Calculated properties

r2SCAN run on Ac2UPuN4 (#10) finished: V/N = 17.4 Å³ per atom